DFT results

| compound | space group | functional | volume of the conventional unit cell [Å³] | number of formula units Z |
|---|---|---|---|---|
| YPt2SnSi | P4/nmm | r²SCAN | 191.8 | 2 |